Compound & Space group & Method & Result \\
\hline
NiP3 & Im-3 & a learned potential, quasi-harmonic to first order, at constant pressure, on a structure that the potential relaxed and DFT didn't & constant-pressure heat capacity at 300 K from a machine-learning potential 84.4 J/(mol K) \\
YAlSi & #187 & PBEsol, quasi-harmonic to first order, at constant pressure & C$_p$ at 300 K (PBEsol) 67.8 J/(mol K) \\